Simulation summary

Compound & Symmetry & Case & Functional & Remark & Result \\
\hline
tetragonal IrZr₂ & I4/mmm & - & HSE06 & - & average DOS within approximately ±0.2 eV of the Fermi level 0.374 states/eV per atom; mean Fermi speed 5.695 10⁵ m/s \\
orthorhombic SnMnCuS₄ & Imma & temp. 300 K & r2SCAN & metallic, and in good metals electrons carry most of the heat; the lattice part leaves out scattering by electrons, so may be too high & κ_lat (a axis) 4.9 W/m-K; κ_lat (b axis) 6.1 W/m-K; c-axis phonon thermal conductivity k_ph 5.0 W/m-K \\
monoclinic Cu₃K₄O₆ & C2/m & - & r2SCAN & - & calculated VBM-to-CBM gap of the insulating spin channel 1.54 eV \\
trigonal InSiSe₃ & P-31m & missing indium atom & HSE06 & further charges may be stable & transition level ε(-2/-3) measured from the VBM 1.20 eV; transition level ε(-2/-3) measured down from the CBM 0.43 eV \\
monoclinic Zr₅RuN₅ & C2/m & uniaxial strain ε = -1.5% along [100] & SevenNet-l3i5 (machine-learned potential) & - & mean atomic volume 13.0 Å3/atom \\
YSb on InAlAs2(110) & - & - & r²SCAN with HSE06 band edges & this method failed a lab check: a barrier's change between two contacts on one III–V crystal; this method failed a lab check: a barrier's change between two nitrides or other such compounds on Si or Ge & n-type Schottky barrier -0.04 eV; p-type Schottky barrier 1.40 eV \\
BaIr4Ge6 & Fmm2 & - & r2SCAN & - & distance between the nearest iridium and germanium atoms 2.39 Å; distance between the nearest barium and germanium atoms 3.22 Å \\
hexagonal MoW₂Se₂S₄ & P-6m2 & - & r²SCAN+rVV10 and r²SCAN & - & Fröhlich coupling constant α for holes 0.017; hole polaron stabilization energy 0.63 meV; hole polaron effective mass 0.82 m_e \\
orthorhombic ZnRh₃Mn₂ & Cmmm & - & r2SCAN & - & second-order elastic constant C11 320 GPa; second-order elastic constant C12 77.7 GPa; second-order elastic constant C13 149 GPa; second-order elastic constant C22 316 GPa; second-order elastic constant C23 150 GPa; second-order elastic constant C33 246 GPa \\
trigonal Nb₂HfTe₄Se₂ & P3m1 & - & r²SCAN+rVV10 & - & bare plasma frequency ω_pl 1.02 eV; rms Fermi velocity ⟨v_F²⟩^(1/2) 2.33 ×10⁵ m/s; product of resistivity and mean free path 118 ×10⁻¹⁶ Ω m²; ħω_p,min 0.44 eV; highest plasma frequency ω_p in any direction 1.21 eV; resistivity scaling figure of merit ρλ for the best axis 85.6 ×10⁻¹⁶ Ω m² \\
monoclinic AlFePa & C2/m & - & r2SCAN & - & modulus of rigidity (G) 66 GPa; Young's modulus (Y) 167 GPa \\
monoclinic SnSbAs₂ & Cm & - & r²SCAN+rVV10 & - & second-order elastic constant C46 13.3 GPa \\